Calculated properties

At the r²SCAN level, Ba2BiCdO6 (R-3) (element: O) shows a mean screening shift of O 1s of 0.10 eV.